Computed values

| compound | space group | case | measured | method | result |
|---|---|---|---|---|---|
| CoFe3Si4 | #146 | ε_biax = +1.2% in the (0001) plane | - | PBEsol+DMFT | Sommerfeld constant 40.736 mJ/(mol K²) |
| AsNiPZr2 | #194 | (11-20) facet, slab thickness = 3.8 Å | - | PBEsol+DMFT | Sommerfeld constant 10.195 mJ/(mol K²) |
| Ti2NiRh2CuAl2 | P-4m2 | - | - | r²SCAN | energy above hull (E_hull) 45 meV/atom; cohesive energy (E_coh) 5.24 eV per atom; DOS at E_F 0.41 per eV per atom; unenhanced Sommerfeld coefficient γ 7.76 mJ/(mol K²); calculated density 7.28 g/cc |
| Cs2Pd3S4 | Fmmm | - | - | r2SCAN, harmonic | edge wavenumber ratio ν_high/ν_low for the first gap in the r2SCAN lattice vibration spectrum (1 in the absence of a gap) 1.23; zero-point vibrational energy (ZPVE) from the r2SCAN meta-GGA 32.1 meV/atom; r2SCAN vibrational entropy at 298 K 332.1 J/(mol K) |
| CaZrAs2 | R-3m | - | - | r²SCAN | energy above hull (E_hull) 0.0 meV/atom; cohesive energy (E_coh) 4.79 eV per atom; DOS at E_F 0.12 per eV per atom; unenhanced Sommerfeld coefficient γ 1.12 mJ/(mol K²); calculated density 5.05 g/cc |
| As4Be2SiSn | #82 | - | - | r²SCAN | vibrational entropy at 50 K 18.4 J/(mol K); vibrational entropy at 100 K 61.6 J/(mol K); vibrational entropy at 200 K 142.4 J/(mol K); vibrational entropy at 298 K 204.8 J/(mol K); vibrational entropy at 600 K 332.0 J/(mol K); vibrational entropy at 1000 K 431.2 J/(mol K) |
| CsCuScTe3 | #11 | - | - | r2SCAN+rVV10 | energy above hull (E_hull) 17 meV/atom; cohesive energy (E_coh) 3.79 eV per atom; DOS at E_F 0.35 per eV per atom; unenhanced Sommerfeld coefficient γ 4.92 mJ/(mol K²); calculated density 5.23 g/cc; formation energy per atom including spin-orbit coupling -1.017 eV per atom |
| Ir3Mo2PtW2 | #35 | - | - | PBEsol+DMFT | Sommerfeld constant 10.336 mJ/(mol K²) |
| La2Co4SiGeN2 | Amm2 | - | - | PBEsol+DMFT | Sommerfeld constant 48.63 mJ/(mol K²) |
| GaIrRhZn | #216 | ε_biax = -3% in the (110) plane | - | PBEsol+DMFT | Sommerfeld constant 2.376 mJ/(mol K²) |
| WC-type BOs | - | - | - | PET-OMAD-S (machine-learned potential) | S(298.15 K) 36.74 J/(mol K) |
| NiS | #225 | - | NiS (NiAs type, P63/mmc): Sommerfeld coefficient = 6 mJ/(mol K²) (approximate, metallic high-temperature or high-pressure phase) | PBEsol+DMFT | Sommerfeld constant 4.204 mJ/(mol K²) |
| PbMgPuO6 | P-31c | - | - | r²SCAN | energy above hull (E_hull) 110 meV/atom; cohesive energy (E_coh) 4.84 eV per atom; DOS at E_F 0.22 per eV per atom; unenhanced Sommerfeld coefficient γ 4.59 mJ/(mol K²); calculated density 7.88 g/cc; formation energy per atom including spin-orbit coupling -2.120 eV per atom |
| V2Rh3Pt4 | C2/m | - | - | r²SCAN | energy above hull (E_hull) 40 meV/atom; cohesive energy (E_coh) 5.79 eV per atom; DOS at E_F 0.95 per eV per atom; unenhanced Sommerfeld coefficient γ 20.25 mJ/(mol K²); calculated density 15.46 g/cc; formation energy per atom including spin-orbit coupling -0.410 eV per atom |
| BaS5SrY2 | #63 | - | - | PET-MAD, harmonic, at constant volume, on a structure that the potential relaxed and DFT didn't | harmonic heat capacity at 298 K by a learned potential 209.7 J/(mol K) |
| O6RuSr3 | #12 | -1% uniaxial strain parallel to [100] | - | PBEsol+DMFT | Sommerfeld constant 61.90 mJ/(mol K²) |